Computed values

| Crystal | Space group | Method | Remark | Result |
|---|---|---|---|---|
| Pd-In compound Pd2In | Pnma | r2SCAN | - | cell volume 198.1 Å³; number of atoms in the cell 12 |
| GaCu2BS4 | I-4 | PBEsol | - | cell volume 254.9 Å³; number of atoms in the cell 16 |
| cadmium beryllium telluride (CdBeTe2) | Pca21 | r2SCAN+rVV10 | - | cell volume 888.0 Å³; number of atoms in the cell 32; volume per atom 27.75 Å³ |
| CuNiSe2S2 | P2/m | PBEsol | - | cell volume 100.3 Å³; number of atoms in the cell 6 |
| indium(II) sulfide | P41212 | r2SCAN | - | cell volume 535.9 Å³; number of atoms in the cell 16 |
| Mg-Er-Ni compound MgErNi4 | F-43m | PET-OMat-S (machine-learned potential) | - | cell volume 335.7 Å³; number of atoms in the cell 24 |
| Gd-Pt-Au compound GdPt2Au2 | Cmmm | r2SCAN | - | cell volume 361.8 Å³; number of formula units Z 4 |
| Rh-Co compound RhCo3 | R-3m | PBEsol | - | cell volume (hexagonal axes, Z = 3) 137.1 Å³; volume per atom 11.42 Å³ |
| α-TiNI | Pmmn | LDA | - | cell volume 119.7 Å³; number of formula units Z 2 |
| Fe-Co-Ni compound Fe3CoNi3 | Cm | PBEsol | - | cell volume 150.4 Å³; number of atoms in the cell 14 |
| CrCsBr2Cl2 | C2/c | PBE | - | cell volume 989.0 Å³; number of formula units Z 4 |
| Pb2SbTaO6 | Fm-3m | PBE | - | cell volume (40 atoms) 611.4 Å³ |
| CoMo3 | C2/m | EAM (force field) | - | cell volume 119.7 Å³; number of atoms in the cell 8 |
| lithium hexafluorostannate | P-31m | SG4 | - | cell volume 98.69 Å³; number of formula units Z 1; volume per atom 10.97 Å³ |
| lanthanum carbide (LaC9) | Amm2 | r2SCAN+rVV10 | - | cell volume (80 atoms) 889.6 Å³ |
| epsilon1-Cu3Ge | Pmmn | OFR2 | - | cell volume 97.52 Å³; number of atoms in the cell 8; volume per atom 12.19 Å³ |
| TlAuAsCl | P3m1 | LDA | doubtful: it relaxed to a cell whose proportions differ from the given one's by over 8% | cell volume (4 atoms) 113.9 Å³; volume per atom 28.47 Å³ |
| Co-Mn compound CoMn | Pm-3m | HSE06 | doubtful | cell volume (2 atoms) 28.08 Å³ |
| barium bismuth scandium oxide (Ba4BiSc2O6) | I4/mmm | r2SCAN | - | cell volume (Z = 2) 522.6 Å³ |
| PtSSe | P3m1 | LDA | - | cell volume 115.5 Å³; number of formula units Z 2 |
| LiHF | C2/m | PBEsol | doubtful | cell volume 102.4 Å³; number of atoms in the cell 12 |
| rock-salt scandium monophosphide | Fm-3m | PBE | - | cell volume 149.9 Å³; number of atoms in the cell 8; volume per atom 18.74 Å³ |
| Pt-Sn compound PtSn4 | Ccce | PET-OMAD-S (machine-learned potential) | - | cell volume (20 atoms) 468.2 Å³ |
| thorium manganese germanide (ThMnGe3) | I4mm | r2SCAN | - | cell volume 192.9 Å³; number of atoms in the cell 10 |